compound	space group	method	result
rock-salt titanium monocarbide	Fm-3m	r2SCAN meta-GGA	conventional cell volume (Z = 4) 81.29 Å³
LaPbPSe	R3m	MACE-MPA-0+D3(BJ) (machine-learned potential)	volume of the conventional unit cell (hexagonal axes, Z = 3) 337.1 Å³